First-principles data

wurtzite boron nitride by LAK → unit cell volume (Z = 2) 23.90 Å³, volume per atom 5.975 Å³
InGa2Ge (space group R-3m) by PBEsol → conventional cell volume (hexagonal axes, Z = 3) 241.4 Å³, volume per atom 20.12 Å³
CdSb-type zinc monoarsenide by AM05 → unit cell volume 305.3 Å³, number of atoms in the cell 16
InGaAs₂ (space group No. 26) by PBEsol → unit cell volume (8 atoms) 203.6 Å³
ZrYO₃ (space group No. 5) by r2SCAN → unit cell volume 1106 Å³, number of formula units Z 16, volume per atom 13.83 Å³
GaZnAg₆ (space group No. 123) by HISS → unit cell volume 136.5 Å³, number of formula units Z 1
RhTiSi (space group No. 62) by r2SCAN → conventional cell volume (Z = 4) 172.2 Å³
L11 silver antimony telluride by MACE-MPA-0 (machine-learned potential) → cell volume V (hexagonal axes, Z = 3) 346.9 Å³
CuCsCl₂ (space group No. 129) by r2SCAN → unit cell volume 221.0 Å³, number of formula units Z 2
NiCoFe₁₀ (space group No. 2) by EAM (force field) → unit-cell volume 139.8 Å³, number of formula units Z 1
YTaSe4 (space group P-6m2) by r²SCAN+D3(BJ) → unit cell volume 149.0 Å³, number of formula units Z 1
Li3Bi (space group P63/mmc) by PBEsol+D3 → cell volume (Z = 2) 158.7 Å³, volume per atom 19.84 Å³
AsSeI (space group No. 14) by r²SCANh → unit cell volume 400.3 Å³, number of formula units Z 4
Ge₃As₄ (space group No. 215) by PBE → unit cell volume 168.5 Å³, number of atoms in the cell 7, volume per atom 24.07 Å³
Ti₂HfTe₃ (space group No. 190) by r²SCAN+rVV10+SOC → volume of the unit cell 262.0 Å³, number of formula units Z 2
ZrSeSBr₂ (space group No. 2) by r²SCAN+rVV10 → volume of the unit cell 273.1 Å³, number of atoms in the cell 10
lutetium monotelluride (LuTe) (space group No. 187) by r2SCAN → conventional cell volume 55.51 Å³, number of atoms in the cell 2
Pd₈Co₂PtFe (space group No. 6) by MACE-MPA-0 (machine-learned potential) → unit cell volume 175.1 Å³, number of formula units Z 1
niobium indium carbide (Nb₂InC) (space group No. 160) by AM05 → conventional cell volume (hexagonal axes, 12 atoms) 184.5 Å³, volume per atom 15.38 Å³
Ga₅InAsSb₅ (space group No. 8) by PET-OMAD-S (machine-learned potential) → cell volume 682.0 Å³, number of formula units Z 2
heazlewoodite (trinickel disulfide) by PBE → volume of the unit cell (hexagonal axes, 15 atoms) 202.4 Å³
Cu2MnSnS4 (space group I-4) by PBE → unit-cell volume 332.4 Å³, number of atoms in the cell 16
Nb₃HfO₈ (space group No. 71) by MACE-MPA-0 (machine-learned potential) → unit cell volume 297.7 Å³, number of atoms in the cell 24, volume per atom 12.41 Å³
In5AlP6 (space group P3m1) by LDA → unit-cell volume (Z = 1) 287.7 Å³